{"compound": "In2IrLa", "space_group": "Cmcm, #63", "system": "(010)-oriented surface, 15.3 Å thick layer", "method": "DFT (PBEsol)", "surface energy γ [J/m²]": 0.95}
{"compound": "GaLaNi", "space_group": "Pnma, #62", "system": "(010)-oriented surface, spin-unpolarized", "method": "r2SCAN meta-GGA", "surface energy γ [J/m²]": 1.01}
{"compound": "CuRhTa", "space_group": "Pnma, #62", "system": "(013)-oriented surface", "method": "r2SCAN meta-GGA", "surface energy γ [J/m²]": 2.61}
{"compound": "Pd8AuZn2", "space_group": "C2/m", "system": "(112) surface", "method": "r2SCAN meta-GGA", "surface energy γ [J/m²]": 1.42}
{"compound": "Bi2FeMoO7", "space_group": "Cc, #9", "system": "(22-1)-oriented surface", "method": "r²SCAN+rVV10", "surface energy γ [J/m²]": 0.78}
{"compound": "KN2W", "space_group": "I-42d, #122", "system": "(213)-oriented surface", "method": "r²SCAN+rVV10", "surface energy γ [J/m²]": 0.65}
{"compound": "AgAl2LiO8Zn4", "space_group": "Pm, #6", "system": "(320)-oriented surface", "method": "r2SCAN meta-GGA", "surface energy γ [J/m²]": 0.98}
{"compound": "Au4Ca3", "space_group": "R-3, #148", "system": "(10-11)-oriented surface, terminated by half a layer of Au, with Ca, Au and Au beneath", "method": "r2SCAN meta-GGA", "surface energy γ [J/m²]": 0.84}
{"compound": "Mn3Ni12Ta", "space_group": "P4/mmm, #123", "system": "(100)-oriented surface", "method": "r2SCAN meta-GGA", "surface energy γ [J/m²]": 2.54}
{"compound": "BaCoNd2O5", "space_group": "Immm, #71", "system": "(110)-oriented surface", "method": "r2SCAN meta-GGA", "remark": "may be polar", "surface energy γ [J/m²]": 0.98}
{"compound": "AlSr4Zn3", "space_group": "Pmm2, #25", "system": "(001)-oriented surface", "method": "r2SCAN meta-GGA", "surface energy γ [J/m²]": 0.39}
{"compound": "Li2NiIn", "space_group": "F-43m", "system": "(111) surface, no spin", "method": "r²SCAN+rVV10", "surface energy γ [J/m²]": 0.93}
{"compound": "B2NbTa2", "space_group": "Cmmm, #65", "system": "(100)-oriented surface", "method": "r2SCAN meta-GGA", "surface energy γ [J/m²]": 3.24}
{"compound": "B6TaTi4", "space_group": "Cmmm, #65", "system": "(010)-oriented surface", "method": "r2SCAN meta-GGA", "surface energy γ [J/m²]": 2.37}
{"compound": "Mn2N3Si", "space_group": "Cmc2_1, #36", "system": "(100)-oriented surface", "method": "r2SCAN meta-GGA", "surface energy γ [J/m²]": 1.30}
{"compound": "As2Rb2Si", "space_group": "Ibam, #72", "system": "(110)-oriented surface", "method": "r2SCAN meta-GGA", "surface energy γ [J/m²]": 0.20}